clinobarylite (Be2BaSi2O7), substitutional Al impurity at the Si site | r2SCAN with HSE06 band edges | number of unpaired spins in charge state +1 0.00 | number of unpaired spins in charge state 0 1 | number of unpaired spins in charge state -1 0.00
MgPd5Zn2 [I4/mmm] | r²SCAN | electron–phonon mass-enhancement parameter λ 0.10 | partial λ of the lowest three phonon branches relative to λ_tot 35 % | critical temperature for superconductivity 0.00 K | T_c^aniso 0.00 K | electronic specific heat coefficient γ including electron-phonon enhancement 3.6 mJ/(K² mol of formula units) | electronic density of states N(E_F) for both spin directions 0.17 per eV per atom
AlSc2 [I4/mmm, No. 139] | r²SCAN | mean Bader basin volume V_Bader of Sc 16.2 Å³ | mean Bader basin volume V_Bader of Al 28.5 Å³
GaNiLa2O6 [P2_1/c, No. 14] | r2SCAN+U | net magnetic moment μ 0.1 Bohr magnetons per atom